DFT (r2SCAN) run on CaAu2Ge in Pnma finished: unscreened plasma energy of free electrons = 3.90 eV, least unscreened plasma energy over polarisations = 3.39 eV, lowest plasmon = 12.32 eV, sunlight absorbed by an opaque piece = 41 %, daylight through a 10 nm film = 32 %, width of hyperbolic range = 0.00 eV
r2SCAN+rVV10 shifted to the HSE06 gap run on Ba2CrS4 in Pnma finished: computed onset above band gap = 0.32 eV, onset of direct absorption at 10 per μm = 1.90 eV, direct absorption at 589 nm = 13 per μm, efficiency of an ideal solar cell 0.5 μm thick by direct absorption = 23.2 %
DFT (r2SCAN) run on hexagonal Al2 Cu1 Hf6 in P6̄2m finished: unscreened plasma energy of free electrons = 3.97 eV, least unscreened plasma energy over polarisations = 1.95 eV, lowest plasmon = 16.06 eV, sunlight absorbed by an opaque piece = 44 %, daylight through a 10 nm film = 20 %, width of hyperbolic range = 0.00 eV
r2SCAN with HSE06 band edges run on monoclinic Ge1 O5 Pb3 in P2₁, Geᵢ center (remark: further charges may be stable) finished: transition level above valence band (+4/+2) = 1.49 eV, transition level below conduction band (+4/+2) = 1.82 eV, transition level above valence band (+2/0) = 2.38 eV, transition level below conduction band (+2/0) = 0.93 eV